rhombohedral LaYAl<sub>2</sub>O<sub>6</sub> (space group R32) | r2SCAN | M<sub>tot</sub> per f.u.: 0.00 μ_B
cubic Zn<sub>2</sub>Ni<sub>3</sub>O<sub>8</sub> (space group P4<sub>3</sub>32) | r²SCAN+U | total magnetic moment: 0.00 μB/formula unit
Ag4CuCl7 (space group Cm) | r²SCAN+rVV10 | total magnetic moment: 1.45 μB/formula unit
rhombohedral AgCrSeTe (space group R3m) | LDA (remark: another spin order may be lower) | M<sub>tot</sub> per f.u.: 3.00 μ_B
tetragonal Sc<sub>6</sub>ZnIn (space group P4/mmm) | r2SCAN | net magnetic moment: 2.95 μB/formula unit
CoAl4 (space group R-3m) | PBE (remark: another spin order may be lower) | total magnetic moment per formula unit: 0.58 μB
tetragonal TiVO<sub>4</sub> (space group P-42<sub>1</sub>m) | HSE06 (remark: other calculations of this phase find no net moment) | magnetic moment per formula unit: 1.00 μB
Sr8Ga3N8 (space group C2/m) | r2SCAN | M<sub>tot</sub> per f.u.: 0.78 μ_B
triclinic Mn<sub>2</sub>Au<sub>3</sub>Sb<sub>3</sub> (space group P1) | r²SCAN+rVV10 | M<sub>tot</sub>: 0.01 μB per formula unit
BaCrSe3 (space group P63/mmc) | PBE | magnetic moment: 0.00 μB per formula unit
monoclinic Ca<sub>2</sub>GeSiN<sub>4</sub> (space group Cm) | HSE06 | total spin moment: 0.00 μB per formula unit
orthorhombic RbFeBrCl<sub>2</sub> (space group Ibam) | r2SCAN | magnetic moment: 0.00 μB/formula unit
trigonal Ca<sub>5</sub>Zn<sub>12</sub>GaSb<sub>12</sub> (space group P-31m) | HSEsol | magnetic moment per formula unit: 0.00 μB
tetragonal NaLiGa<sub>2</sub>S<sub>4</sub> (space group I-4) | r2SCAN | net magnetic moment: 0.00 μB per formula unit
γ-tantalum oxynitride | r²SCAN+rVV10 | net magnetic moment: 0.00 μB per formula unit
linnaeite (tricobalt tetrasulfide) | HSEsol (remark: in its own antiferromagnetic order) | magnetic moment: 0.00 μB per formula unit